DFT results

[r²SCAN] Ru2O5 [C2/c, no. 15]: modulus of rigidity (G) = 97.2 GPa, Young's modulus E = 245 GPa, Poisson ratio = 0.26, volumetric mass density = 6.33 g/cm³, bulk modulus = 169 GPa, universal anisotropy = 1.0
[r2SCAN+rVV10] C3H6N8Na2O4 [P-1, no. 2]: second-order elastic constant C11 = 22.6 GPa, second-order elastic constant C12 = 16.2 GPa, second-order elastic constant C13 = 20.5 GPa, second-order elastic constant C22 = 77.6 GPa, second-order elastic constant C23 = 36.0 GPa, second-order elastic constant C33 = 67.6 GPa